[DFT (PBEsol)] Al5TaTi2 in Pmm2, no. 25: intrinsic resistivity at 300 K = 18.7 micro-ohm cm